With r²SCAN, we obtain for Ni7Pd9 [I4/mmm] a volume of the conventional unit cell (32 atoms) of 423.1 Å³.
With r²SCAN, we obtain for Ba2Sr3Au4 [P21/c, No. 14] a volume of the conventional unit cell (18 atoms) of 591.5 Å³.